Calculated properties

crystal  space group  theory  remark  result
AuIn  P6$_{3}$/mmc  r²SCAN+SOC  -  volume of the unit cell 88.55 Å³; number of atoms in the cell 4
KRh$_{2}$As$_{2}$  I4/mmm  r2SCAN  -  volume of the unit cell 214.5 Å³; number of atoms in the cell 10
MgBeHg$_{4}$S$_{6}$  Cm  PET-OMat-S (machine-learned potential)  -  volume of the unit cell (Z = 2) 567.5 Å³
Li$_{2}$AgBi  Pm$\bar{3}$m  PET-OMAD-S (machine-learned potential)  -  volume of the unit cell (Z = 4) 295.3 Å³; volume per atom 18.46 Å³
TlGaGeSiO6  I41/a  r2SCAN  -  volume of the unit cell 2525 Å³; number of atoms in the cell 160
TiPt$_{3}$  Pmmn  PBEsol  -  volume of the unit cell 118.4 Å³; number of atoms in the cell 8
BaMnSb  P4/nmm  HSE06  not the ground state  volume of the unit cell (6 atoms) 184.2 Å³; volume per atom 30.70 Å³
Y$_{3}$GaC  Pm$\bar{3}$m  revPBE  -  volume of the unit cell (5 atoms) 116.6 Å³
FeNbO$_{4}$  P$\bar{1}$  PBE+U  -  volume of the unit cell (12 atoms) 159.5 Å³; volume per atom 13.29 Å³
GaAs  R$\bar{3}$m  MACE-MPA-0 (machine-learned potential)  -  volume of the unit cell (hexagonal axes, Z = 6) 285.2 Å³
Cd4Te3S  P-43m  Stillinger-Weber (force field)  -  volume of the unit cell 252.1 Å³; number of formula units Z 1; volume per atom 31.52 Å³
CaMn$_{3}$Si$_{4}$O$_{12}$  Im$\bar{3}$  r²SCAN+U  -  volume of the unit cell (Z = 2) 351.2 Å³
PtAg$_{2}$S  Cmcm  r2SCAN  -  volume of the unit cell 281.9 Å³; number of atoms in the cell 16; volume per atom 17.62 Å³
MgAl4Te7  P1  HSEsol  -  volume of the unit cell (12 atoms) 372.7 Å³
La6Sb3As2P  C2/m  r²SCAN+rVV10  -  volume of the unit cell 761.0 Å³; number of atoms in the cell 24
Sr2YFe4O8  Cmmm  PBE+U  -  volume of the unit cell 416.4 Å³; number of atoms in the cell 30; volume per atom 13.88 Å³
Rb$_{2}$CO$_{2}$(C$_{2}$O$_{4}$)  P2/m  r2SCAN  -  volume of the unit cell 188.9 Å³; number of atoms in the cell 11
InS  R$\bar{3}$m  r²SCAN+D3(BJ)-ATM+SOC  -  volume of the unit cell (hexagonal axes) 319.7 Å³; number of atoms in the cell 12
K$_{4}$InBr$_{4}$Cl  I4/m  r2SCAN  -  volume of the unit cell (20 atoms) 704.8 Å³
Mg3Hg  Pm-3m  PBE  -  volume of the unit cell 89.24 Å³; number of formula units Z 1
Ag2In  Cmcm  PBEsol  -  volume of the unit cell 219.5 Å³; number of formula units Z 4
SnTe5  P2/m  r²SCAN+rVV10  -  volume of the unit cell 193.0 Å³; number of atoms in the cell 6
TiCo$_{2}$Al$_{5}$  I4/mmm  vdW-DF-C09  -  volume of the unit cell 219.1 Å³; number of formula units Z 2
AgPbCl$_{3}$  Pm  HSE06  -  volume of the unit cell 168.9 Å³; number of formula units Z 1
Mg$_{2}$CrRh$_{3}$  Cmmm  r2SCAN  -  volume of the unit cell (Z = 4) 342.5 Å³
Ag$_{2}$CdGeTe$_{2}$Se$_{2}$  C2  r²SCAN+rVV10  -  volume of the unit cell 456.6 Å³; number of atoms in the cell 16
KPbO$_{2}$F  P4/mbm  r2SCAN  -  volume of the unit cell 156.5 Å³; number of atoms in the cell 10
RhAl$_{3}$S$_{6}$  R$\bar{3}$  vdW-DF2  -  volume of the unit cell (hexagonal axes, 30 atoms) 570.2 Å³
Cr2MnSi  Immm  r2SCAN  -  volume of the unit cell (8 atoms) 90.16 Å³
K$_{3}$NaSe$_{2}$  P$\bar{4}$m2  SevenNet-0 (machine-learned potential)  -  volume of the unit cell 215.9 Å³; number of atoms in the cell 6; volume per atom 35.98 Å³
C$_{3}$Si  Pmma  r2SCAN  -  volume of the unit cell 64.19 Å³; number of formula units Z 2; volume per atom 8.024 Å³
ilmenite-type ZnSnO3  R-3  PBEsol  -  volume of the unit cell (hexagonal axes, Z = 6) 342.2 Å³; volume per atom 11.41 Å³